Simulation summary

Calculations on Al(N3)3 (Pm-3m) with r²SCAN yield a unit cell volume (10 atoms) of 239.0 Å³.
Calculations on Cd8Hg7PtS8Te8 (P1, no. 1) with r2SCAN+rVV10 yield a conventional cell volume (Z = 1) of 933.8 Å³.
With MACE-MPA-0 (machine-learned potential), we obtain for In5N2PSb2 (Imm2, no. 44) a volume of the unit cell of 488.7 Å³, a number of atoms in the cell of 20 and a volume per atom of 24.43 Å³.
With MACE-MPA-0 (machine-learned potential), we obtain for PbTi2HfO6 (lead titanium hafnium oxide) (P4/mmm, no. 123) a volume of the conventional unit cell of 119.3 Å³ and a number of formula units Z of 1.
With LDA, we obtain for aluminum selenide (Imm2, no. 44) a conventional cell volume of 236.7 Å³ and a number of atoms in the cell of 10.
With GGA-PBE, we obtain for InCu7O4 (C2/m) a unit cell volume of 356.6 Å³, a number of atoms in the cell of 24 and a volume per atom of 14.86 Å³.
With HSE06, we obtain for the V-Pd-Cu compound VPd2Cu (P4/mmm, no. 123) a unit-cell volume (Z = 1) of 54.56 Å³.
With GGA-PBEsol, we obtain for SnO2 (C2221) a unit cell volume of 542.1 Å³ and a number of atoms in the cell of 24.